First-principles data

crystal & space group & theory & result \\
\hline
K2HgNpO6 & C2/m & r²SCAN & Hg magnetic moment 0.15 μB; Np magnetic moment 0.10 μB \\
CaScGe & No. 129 & r²SCAN & Ca magnetic moment 0.08 μB; Sc magnetic moment 0.47 μB; Ge magnetic moment -0.04 μB \\
Fe$_{4}$Co$_{8}$GaSi$_{3}$ & No. 166 & r²SCAN & Ga magnetic moment -0.04 μB \\
FePd2Pt5 & I4/mmm & r²SCAN & Fe magnetic moment 3.57 μB; Pd magnetic moment 0.29 μB \\
CsFeScF6 & C2 & r2SCAN+U & Fe magnetic moment 3.49 μB \\
EuAm$_{3}$V$_{4}$O$_{16}$ & No. 115 & r²SCAN & Eu magnetic moment 6.19 μB \\
YZr$_{3}$Fe$_{8}$ & No. 160 & r²SCAN & Y magnetic moment -0.46 μB \\
LiV$_{2}$Se$_{4}$ & No. 12 & r²SCAN & V magnetic moment 1.61 μB \\